{"formula": "Cs2SrGeBr6", "sg": "Fm-3m", "xc": "r2SCAN+rVV10", "highest ν_NQR(Br) [MHz]": 58.1}
{"formula": "spurrite Ca5Si2O8(CO3)", "case": "nitrogen-on-oxygen substitution (NO), Wyckoff position 4e (0.26, 0.7, 0.21), at the chemical potential limit most favorable to the defect", "xc": "r2SCAN with HSE06 band edges", "remark": "further charges may be stable", "energy of formation for net charge 0 with the electron chemical potential at the VBM [eV]": 2.59, "energy of formation for net charge -1 with the electron chemical potential at the VBM [eV]": 4.68}
{"formula": "CoGaWO6", "sg": "P42nm", "xc": "r2SCAN+U", "elastic tensor component C11 [GPa]": 316, "elastic tensor component C12 [GPa]": 217, "elastic tensor component C13 [GPa]": 158, "elastic tensor component C33 [GPa]": 492, "elastic tensor component C44 [GPa]": 129, "elastic tensor component C66 [GPa]": 225}
{"formula": "CuAuSi", "sg": "F-43m", "xc": "r²SCAN", "interband contribution to ε2 at 0.5 eV": 35, "interband contribution to ε2 at 0.75 eV": 33, "interband contribution to ε2 at 1 eV": 10, "interband contribution to ε2 at 1.25 eV": 4.7, "interband contribution to ε2 at 1.5 eV": 2.7, "interband contribution to ε2 at 2 eV": 1.1}